| Crystal | Symmetry | Theory | Unit-cell volume [Å³] | Number of atoms in the cell |
|---|---|---|---|---|
| W$_3$Re$_4$Ir | P$\bar{6}$m2, #187 | r2SCAN | 120.6 | 8 |